Calculated properties

Crystal & Space group & System & Theory & Remark & Result \\
\hline
GeO2 & P3121 & Cr migration by the interstitial mechanism, α-quartz, charge +2, unpaired electrons: 4 & r2SCAN & - & migration energy barrier along the [0 0 1] direction 0.40 eV; activation barrier for 3D migration (upper bound) 1.24 eV \\
bixbyite indium(III) oxide & No. 206 & Zr_i diffusion, charge state +4 & r2SCAN & In r2SCAN a form with the displaced host atom further from the guest, or the host further rearranged, lies up to 0.8 eV below the lowest compact form; The lowest form's or the saddle's largest moves, in the smaller cell and then in HSE06, add up to over 0.8 Å, so HSE06's value is less sure & barrier to long-range migration in three dimensions 1.69 eV \\